Simulation summary

FGT (Fe3GeTe2) (P63/mmc); r²SCAN+rVV10; exfoliation energy 27.0 meV/Å²; exfoliation energy 63 meV/atom; layer states at Fermi level 0.46 per eV per atom; layer work function 4.63 eV; layer net moment 6.97 μB per formula unit
NiCrTe4 (P2/m); r²SCAN+rVV10; exfoliation energy 29.3 meV/Å²; exfoliation energy 127 meV/atom; exfoliation energy without relaxing the layer 38.0 meV/Å²; layer states at Fermi level 0.21 per eV per atom; layer work function 5.15 eV
USe2Cl2 (C2/m); r²SCAN+rVV10; exfoliation energy 14.4 meV/Å²; exfoliation energy without the dispersion term 2.76 meV/Å²
SrPbO2 (P21/m); r²SCAN+rVV10; exfoliation energy 22.2 meV/Å²
PbReO4F (C2/m); r²SCAN+rVV10; exfoliation energy 16.3 meV/Å²; exfoliation energy 71 meV/atom; exfoliation energy without relaxing the layer 22.7 meV/Å²
Ba2SeI2 (R-3m); r²SCAN+rVV10; exfoliation energy 9.8 meV/Å²; exfoliation energy 40 meV/atom; layer ionisation energy 7.07 eV
K2UBr6 (P-31m); r²SCAN+rVV10; exfoliation energy 7.2 meV/Å²; exfoliation energy 44 meV/atom; exfoliation energy from a better stacking 8.4 meV/Å²
VSeCl (C2/m); r²SCAN+rVV10; exfoliation energy 16.4 meV/Å²; exfoliation energy 58 meV/atom; layer ionisation energy 5.85 eV; layer electron affinity 4.98 eV
AsTeBr (P3m1); r²SCAN+rVV10; exfoliation energy 21.9 meV/Å²; exfoliation energy 98 meV/atom; layer step in vacuum level 1.28 eV; layer thickness between outermost nuclei 3.31 Å
Li2C5O5·2H2O (C2/c); r²SCAN+rVV10; exfoliation energy 47.4 meV/Å²; exfoliation energy 64 meV/atom; layer ionisation energy 5.04 eV; layer electron affinity 3.02 eV